## Co6Pt12Cu [R-3, no. 148]
r2SCAN results
main component Vzz of the EFG tensor at Co: 4.74 ×10²¹ V/m²
Co quadrupolar coupling magnitude: 48.2 MHz
highest nuclear quadrupole resonance frequency of cobalt: 10.2 MHz
main component Vzz of the EFG tensor at Cu: -0.73 ×10²¹ V/m²
quadrupole asymmetry parameter for copper: 0.00

## K2Hg(BrO3)2(NO3)2 [Pnnm]
r2SCAN results
main component Vzz of the EFG tensor at K: -0.86 ×10²¹ V/m²
quadrupole asymmetry parameter for potassium: 0.51
K quadrupolar coupling magnitude: 1.26 MHz
highest nuclear quadrupole resonance frequency of potassium: 0.657 MHz

## Ba2SrBiO6 [P21/c]
r2SCAN results
main component Vzz of the EFG tensor at Ba: -6.16 ×10²¹ V/m²
quadrupole asymmetry parameter for barium: 0.08
Ba quadrupolar coupling magnitude: 35.2 MHz
highest nuclear quadrupole resonance frequency of barium: 17.6 MHz
main component Vzz of the EFG tensor at Sr: 1.89 ×10²¹ V/m²
quadrupole asymmetry parameter for strontium: 0.74

## Sr3Ni3Ga4 [R3m]
r2SCAN results
main component Vzz of the EFG tensor at Sr: -7.45 ×10²¹ V/m²
quadrupole asymmetry parameter for strontium: 0.16
Sr quadrupolar coupling magnitude: 55.0 MHz
highest nuclear quadrupole resonance frequency of strontium: 9.14 MHz
main component Vzz of the EFG tensor at Ni: 1.55 ×10²¹ V/m²
quadrupole asymmetry parameter for nickel: 0.85

## Tl2GeBrCl3 [I4mm, no. 107]
r2SCAN+rVV10 results
main component Vzz of the EFG tensor at Ge: -0.176 ×10²¹ V/m²
quadrupole asymmetry parameter for germanium: 0.00
Ge quadrupolar coupling magnitude: 0.833 MHz
highest nuclear quadrupole resonance frequency of germanium: 0.139 MHz
main component Vzz of the EFG tensor at Br: 10.3 ×10²¹ V/m²
quadrupole asymmetry parameter for bromine: 0.00

## Nb4VMo [P-3m1, no. 164]
r2SCAN results
main component Vzz of the EFG tensor at V: 0.29 ×10²¹ V/m²
quadrupole asymmetry parameter for vanadium: 0.00
V quadrupolar coupling magnitude: 0.367 MHz
highest nuclear quadrupole resonance frequency of vanadium: 0.079 MHz
main component Vzz of the EFG tensor at Mo: -2.13 ×10²¹ V/m²
quadrupole asymmetry parameter for molybdenum: 0.00

## Cu2MoO4(SeO3) [P2_1/c, no. 14]
r2SCAN+U+rVV10 results
main component Vzz of the EFG tensor at Mo: -3.51 ×10²¹ V/m²
quadrupole asymmetry parameter for molybdenum: 0.75
Mo quadrupolar coupling magnitude: 1.87 MHz
highest nuclear quadrupole resonance frequency of molybdenum: 0.514 MHz
main component Vzz of the EFG tensor at Se: -34.4 ×10²¹ V/m²
quadrupole asymmetry parameter for selenium: 0.02

## Li6Zr6HCl18 [P1]
r2SCAN results
main component Vzz of the EFG tensor at H: 0.093 ×10²¹ V/m²
quadrupole asymmetry parameter for hydrogen: 0.12
H quadrupolar coupling magnitude: 0.0064 MHz
highest nuclear quadrupole resonance frequency of hydrogen: 0.005 MHz

## Zn2Ge2AsP3 [C2, no. 5]
r2SCAN results
main component Vzz of the EFG tensor at Zn: 1.53 ×10²¹ V/m²
quadrupole asymmetry parameter for zinc: 0.17
Zn quadrupolar coupling magnitude: 4.50 MHz
highest nuclear quadrupole resonance frequency of zinc: 1.34 MHz
main component Vzz of the EFG tensor at Ge: -0.36 ×10²¹ V/m²
quadrupole asymmetry parameter for germanium: 0.48

## In2AlSb3 [I-4m2, no. 119]
r2SCAN+rVV10 results
main component Vzz of the EFG tensor at In: -1.23 ×10²¹ V/m²
quadrupole asymmetry parameter for indium: 0.04
In quadrupolar coupling magnitude: 23.0 MHz
highest nuclear quadrupole resonance frequency of indium: 3.84 MHz
main component Vzz of the EFG tensor at Al: 0.56 ×10²¹ V/m²
quadrupole asymmetry parameter for aluminum: 0.00

## TlScSe2 [R-3m, no. 166]
r2SCAN+rVV10 results
main component Vzz of the EFG tensor at Tl: -8.15 ×10²¹ V/m²
quadrupole asymmetry parameter for thallium: 0.00
main component Vzz of the EFG tensor at Sc: -0.008 ×10²¹ V/m²
quadrupole asymmetry parameter for scandium: 0.00
Sc quadrupolar coupling magnitude: 0.043 MHz
highest nuclear quadrupole resonance frequency of scandium: 0.009 MHz

## Mn11Fe(PO4)12 [Pm]
r2SCAN+U results
main component Vzz of the EFG tensor at Fe: -7.80 ×10²¹ V/m²
quadrupole asymmetry parameter for iron: 0.97

## NaTl3In4I8 [R-3m, no. 166]
r2SCAN+rVV10 results
main component Vzz of the EFG tensor at Na: -0.014 ×10²¹ V/m²
quadrupole asymmetry parameter for sodium: 0.00
Na quadrupolar coupling magnitude: 0.036 MHz
highest nuclear quadrupole resonance frequency of sodium: 0.018 MHz
main component Vzz of the EFG tensor at Tl: 1.21 ×10²¹ V/m²
quadrupole asymmetry parameter for thallium: 0.91

## FeNi [C2/m]
r2SCAN results
main component Vzz of the EFG tensor at Fe: 1.30 ×10²¹ V/m²
quadrupole asymmetry parameter for iron: 0.73
main component Vzz of the EFG tensor at Ni: 1.47 ×10²¹ V/m²
quadrupole asymmetry parameter for nickel: 0.51
Ni quadrupolar coupling magnitude: 5.78 MHz
highest nuclear quadrupole resonance frequency of nickel: 3.01 MHz

## ZrNb2Te6 [C2/m, no. 12]
r2SCAN+rVV10 results
main component Vzz of the EFG tensor at Zr: -3.60 ×10²¹ V/m²
quadrupole asymmetry parameter for zirconium: 0.39
Zr quadrupolar coupling magnitude: 15.3 MHz
highest nuclear quadrupole resonance frequency of zirconium: 4.47 MHz
main component Vzz of the EFG tensor at Nb: 5.37 ×10²¹ V/m²
quadrupole asymmetry parameter for niobium: 0.92

## Sc2CSb [R-3m, no. 166]
r2SCAN results
main component Vzz of the EFG tensor at Sb: -34.3 ×10²¹ V/m²
quadrupole asymmetry parameter for antimony: 0.00
Sb quadrupolar coupling magnitude: 450 MHz
highest nuclear quadrupole resonance frequency of antimony: 135 MHz